Calculated properties

formula	symmetry	theory	remark	result
SnO2	P42/nmc	DFT (r2SCAN)	-	unit cell volume (6 atoms) 68.11 Å³; volume per atom 11.35 Å³
intermetallic Fe7Pb	I4/mmm	PET-OMat-S (machine-learned potential)	-	unit cell volume (Z = 2) 209.0 Å³; volume per atom 13.06 Å³
Mg2Si (magnesium silicide)	Fm-3m	TPSS	-	unit cell volume 256.7 Å³; number of atoms in the cell 12
ordered Ba0.5Sr0.5Bi5	C2/m	HISS	doubtful: it relaxed to a cell whose proportions differ from the given one's by over 8%	unit-cell volume 843.0 Å³; number of atoms in the cell 24; volume per atom 35.13 Å³
MgHgS2 (magnesium mercury sulfide)	Cm	hybrid DFT (HSE06)	-	cell volume V 387.5 Å³; number of formula units Z 4
LaTiO3 (lanthanum titanium oxide)	P3m1	DFT (PBEsol)	-	unit cell volume (5 atoms) 64.39 Å³; volume per atom 12.88 Å³
Ho3N2Se	P63/mmc	DFT (r2SCAN)	-	conventional cell volume 203.8 Å³; number of formula units Z 2
AgCoAl	R3m	SevenNet-l3i5 (machine-learned potential)	-	volume of the conventional unit cell (hexagonal axes) 134.4 Å³; number of atoms in the cell 9
wurtzite AlAs	-	MACE-MPA-0 (machine-learned potential)	-	unit-cell volume 94.04 Å³; number of atoms in the cell 4
Sb3Te2S2	C2/m	r²SCAN+rVV10	-	volume of the unit cell 414.1 Å³; number of atoms in the cell 14; volume per atom 29.58 Å³
La2PtO4 (lanthanum platinum oxide)	I4/mmm	PET-OMat-S (machine-learned potential)	-	cell volume V (Z = 2) 213.4 Å³; volume per atom 15.25 Å³
Cs4Li3AgTi2Te8	C2	DFT (PBEsol)	-	volume of the unit cell 1257 Å³; number of formula units Z 2; volume per atom 34.92 Å³